First-principles data

crystal & space group & functional & result \\
\hline
C$_{14}$H$_{20}$ClIrN$_{2}$S & P$\bar{1}$ & r2SCAN+rVV10 & m$_{h}$ at 2° to [100] 3.6 mₑ; effective hole mass along a direction tilted 5° from the normal to the a–b plane 21 mₑ \\
Cs2Tb2HfTe6 & C2/m & r2SCAN+rVV10 & b-axis hole effective mass 0.31 mₑ; hole mass along the a-axis 0.32 mₑ; effective mass of holes along c* 10 mₑ \\
CdInPSe & R3m & r2SCAN+rVV10 & m$_{h}$* (ab plane) 0.43 mₑ; hole effective mass along c 1.1 mₑ \\
Cs3VS4 & Pnma & r2SCAN+rVV10 & hole mass along the a-axis 9.2 mₑ; b-axis hole effective mass 10 mₑ; hole effective mass along c 45 mₑ \\
RbCoScCl$_{6}$ & C2 & r2SCAN+U+rVV10 & b-axis hole effective mass 4.3 mₑ; hole mass along the a-axis 6.3 mₑ; hole effective mass along c 38 mₑ \\
MgGaAs & C2 & DFT (r2SCAN) & b-axis hole effective mass 0.13 mₑ; m$_{h}$ at 3° to [100] 0.63 mₑ; effective hole mass along a direction tilted 3° from the normal to the a–b plane 0.90 mₑ \\
paranatrolite (Na$_{2}$Al$_{2}$Si$_{3}$O$_{10}$·3H$_{2}$O) & - & DFT (r2SCAN) & hole mass along the a-axis 2.0 mₑ; effective mass of holes along c* 33 mₑ \\
CaBiCuSe3 & P21/m & r2SCAN+rVV10 & b-axis hole effective mass 0.40 mₑ \\
WMo2O6 & P42/mnm & r2SCAN+U & m$_{h}$* (ab plane) 2.0 mₑ; hole effective mass along c 10 mₑ \\
In$_{3}$AsSe$_{3}$ & Pmn2$_{1}$ & r2SCAN+rVV10 & hole mass along the a-axis 0.39 mₑ; hole effective mass along c 2.1 mₑ \\
CuGaI$_{3}$Cl & P1 & r2SCAN+rVV10 & hole effective mass along a direction 9° from [111] 1.7 mₑ; hole effective mass along a direction 15° from [11$\bar{1}$] 3.4 mₑ; hole effective mass along a direction 14° from [1$\bar{1}$0] 5.8 mₑ \\
AgCuInCl6 & C2 & DFT (r2SCAN) & hole effective mass along a direction 15° from [10$\bar{1}$] 0.67 mₑ; b-axis hole effective mass 1.7 mₑ; hole effective mass along a direction 13° from [101] 4.0 mₑ \\
Na$_{6}$Sn$_{2}$S$_{7}$ & C2/c & DFT (r2SCAN) & hole effective mass along a direction 23° from [10$\bar{1}$] 1.5 mₑ; hole effective mass along a direction 4° from [101] 5.9 mₑ; b-axis hole effective mass 14 mₑ \\
Al$_{2}$O$_{3}$ & P2$_{1}$/m & DFT (r2SCAN) & b-axis hole effective mass 6.6 mₑ; m$_{h}$ at 20° to [100] 45 mₑ \\
C$_{8}$H$_{16}$Cl$_{2}$CuHg$_{2}$N$_{8}$ & P$\bar{1}$ & r2SCAN+rVV10 & [1$\bar{1}$0] hole mass 5.2 mₑ \\
Hf$_{2}$N$_{2}$S & Immm & DFT (r2SCAN) & b-axis hole effective mass 0.37 mₑ; hole mass along the a-axis 0.41 mₑ; hole effective mass along c 8.0 mₑ \\
C$_{8}$H$_{5}$NOS$_{2}$ & Pna2$_{1}$ & r2SCAN+rVV10 & hole effective mass along c 5.3 mₑ; b-axis hole effective mass 20 mₑ; hole mass along the a-axis 29 mₑ \\
AlSiSe3 & P-31m & r2SCAN+rVV10 & m$_{h}$* (ab plane) 1.6 mₑ; hole effective mass along c 0.76 mₑ \\
LiHgVO$_{4}$ & P$\bar{4}$2$_{1}$m & r2SCAN+rVV10 & m$_{h}$* (ab plane) 3.1 mₑ; hole effective mass along c 10 mₑ \\
CsLiSnO$_{3}$ & P2$_{1}$/m & DFT (r2SCAN) & m$_{h}$ at 3° to [001] 2.3 mₑ; b-axis hole effective mass 3.3 mₑ; hole effective mass at 3° from the a* axis 27 mₑ \\
SrCu2F11 & I4/mcm & DFT (r2SCAN) & m$_{h}$* (ab plane) 3.4 mₑ \\
Rb$_{6}$InP$_{3}$S$_{14}$ & C2/c & r2SCAN+rVV10 & hole effective mass along c 2.0 mₑ; m$_{h}$* (⊥ bc plane) 7.4 mₑ; b-axis hole effective mass 21 mₑ \\
Li$_{2}$MgSnBr$_{6}$ & R3 & r2SCAN+rVV10 & m$_{h}$* (ab plane) 2.6 mₑ; hole effective mass along c 14 mₑ \\
C$_{18}$H$_{12}$O$_{4}$S$_{4}$ & P$\bar{1}$ & r2SCAN+rVV10 & hole effective mass at 6° from the b axis 0.96 mₑ; hole effective mass along a direction 18° from [1$\bar{1}$1] 7.6 mₑ; hole effective mass along a direction 23° from [10$\bar{1}$] 31 mₑ \\
In5Se5Br & Pmn21 & r2SCAN+rVV10 & hole effective mass along c 0.64 mₑ; hole mass along the a-axis 0.72 mₑ; b-axis hole effective mass 1.2 mₑ \\
Sb2Se & P1 & r2SCAN+rVV10 & hole effective mass along a direction 8° from [1$\bar{1}$0] 0.11 mₑ; effective hole mass along a direction tilted 7° from the normal to the a–b plane 0.78 mₑ; m$_{h}$ at 17° to [100] 1.3 mₑ \\
RbNaLiBr$_{3}$ & C2/m & r2SCAN+rVV10 & hole effective mass along a direction 29° from [101] 11 mₑ; b-axis hole effective mass 15 mₑ; hole effective mass along a direction 17° from [10$\bar{1}$] 18 mₑ \\
Rb$_{2}$TlVOF$_{5}$ & I4mm & r2SCAN+U & m$_{h}$* (ab plane) 27 mₑ \\
Bi$_{2}$W$_{2}$O$_{9}$ & Pbcn & DFT (r2SCAN) & hole mass along the a-axis 2.0 mₑ; hole effective mass along c 4.1 mₑ; b-axis hole effective mass 4.3 mₑ \\
Pd$_{3}$P$_{2}$Se$_{6}$S$_{2}$ & P$\bar{3}$m1 & r2SCAN+rVV10 & m$_{h}$* (ab plane) 1.8 mₑ; hole effective mass along c 1.9 mₑ \\
CsLuMnO3 & Cmcm & r2SCAN+U & hole mass along the a-axis 4.0 mₑ; b-axis hole effective mass 4.7 mₑ; hole effective mass along c 7.1 mₑ \\
Sr$_{14}$Sn$_{3}$P$_{12}$ & R3 & r2SCAN+rVV10 & m$_{h}$* (ab plane) 8.2 mₑ; hole effective mass along c 2.5 mₑ \\